Simulation summary

r2SCAN meta-GGA gives Ag3MnCl7 in Cm a T_C of 105 K, a T_MF of 140 K, a Θ_CW of 140 K and a magnon band width of 45 meV.

r2SCAN meta-GGA predicts that TaNb14Fe in P4/mmm has a T_C of 231 K, a T_MF of 306 K and a Θ_CW of 306 K.

r2SCAN meta-GGA gives Ni3PdN in Pm-3m a T_C of 241 K, a T_MF of 287 K, a Θ_CW of 249 K and a magnon band width of 995 meV.

r2SCAN meta-GGA gives ScCoIn in Cmcm a T_C of 437 K, a T_MF of 562 K, a Θ_CW of 562 K and a magnon band width of 419 meV.